Computed values

At the optB88-vdW level, simple cubic elemental silicon shows a DOS near E_F (about ±0.2 eV) of 0.454 states/eV per atom and an average band velocity magnitude at E_F of 12.89 10⁵ m/s.
According to SCAN+rVV10, Co6InSb in P4/mmm has a DOS near E_F (about ±0.2 eV) of 0.807 states/eV per atom, an electron spin polarization in an energy window around E_F of -56.30 % and a highest spin magnetic moment among all atomic sites of 1.792 μB.
According to DFT (PBEsol), cubic ZnIn3 in Pm-3m, no. 221 (remark: doubtful) has a DOS near E_F (about ±0.2 eV) of 0.402 states/eV per atom and an average band velocity magnitude at E_F of 14.80 10⁵ m/s.
According to optB88-vdW, MgLaAg2Al in I-4m2 has a DOS near E_F (about ±0.2 eV) of 0.805 states/eV per atom.
At the hybrid DFT (HSE06) level, YHf2N3 in P-3m1 shows a DOS near E_F (about ±0.2 eV) of 0.211 states/eV per atom.
At the DFT-LDA level, tetragonal TiZrSi in I4/mmm, no. 139 (under biaxial strain of +2.4% in the (001) plane, other dimensions fixed) shows a DOS near E_F (about ±0.2 eV) of 0.965 states/eV per atom, a strain energy per atom of 19.76 meV per atom and a ⟨σ_∥⟩ (tension positive) of 7.457 GPa.
According to DFT (PBEsol), tetragonal Cu4WTi5 in P4/mmm, no. 123 (lattice parameters set to Ti5WRu4 values) has a DOS near E_F (about ±0.2 eV) of 1.001 states/eV per atom, an electron spin polarization in an energy window around E_F of 3.82 % and a highest spin magnetic moment among all atomic sites of 0.582 μB.
At the hybrid DFT (HSE06) level, VNi2Se6 in C2/m shows a DOS near E_F (about ±0.2 eV) of 0.192 states/eV per atom, an electron spin polarization in an energy window around E_F of 11.80 % and a highest spin magnetic moment among all atomic sites of 1.752 μB.
At the PBEsol+SOC level, CuPdAg4 in Pmmm (remark: doubtful) shows a DOS near E_F (about ±0.2 eV) of 0.271 states/eV per atom.
According to DFT (r2SCAN), tetragonal Ru2BaGeP in I4mm, no. 107 has a DOS near E_F (about ±0.2 eV) of 0.416 states/eV per atom, an orientationally averaged unscreened plasma frequency of 3.517 eV, a free-carrier plasma energy in the ab plane of 3.298 eV, a c-axis unscreened plasma energy of 3.918 eV, a directionally averaged resistivity–mean free path product of 20.02 10⁻¹⁶ Ω m² and a resistivity–mean free path product in the basal plane of 22.69 10⁻¹⁶ Ω m².
According to hybrid DFT (HSE06), Sb3AlN3P in P3m1 has a DOS near E_F (about ±0.2 eV) of 0.099 states/eV per atom.
According to hybrid DFT (HSE06), MgIr2Ga in P4/mmm (-0.75% biaxial strain in the (100) plane) has a DOS near E_F (about ±0.2 eV) of 0.205 states/eV per atom, an average band velocity magnitude at E_F of 11.31 10⁵ m/s, a strain energy per atom of 2.104 meV per atom and a ⟨σ_∥⟩ (tension positive) of -3.249 GPa.
According to DFT (PBEsol), orthorhombic NiMg2Sr in Cmcm, no. 63 (remark: doubtful: the k-mesh, or the interpolation on it, may be too coarse) has a DOS near E_F (about ±0.2 eV) of 0.672 states/eV per atom.
At the BEEF-vdW level, monoclinic VW2C2Si in Cm, no. 8 shows a DOS near E_F (about ±0.2 eV) of 0.542 states/eV per atom.
According to DFT (r2SCAN), tetragonal CoLaAs in I41md, no. 109 (lattice parameters set to LaRhAs values) has a DOS near E_F (about ±0.2 eV) of 0.125 states/eV per atom, an electron spin polarization in an energy window around E_F of 9.88 % and a highest spin magnetic moment among all atomic sites of 1.544 μB.
According to DFT (PBEsol), tetragonal InRuSc2 in P4/mmm, no. 123 (under an applied pressure of 4.5 GPa) has a DOS near E_F (about ±0.2 eV) of 0.360 states/eV per atom and an average band velocity magnitude at E_F of 5.423 10⁵ m/s.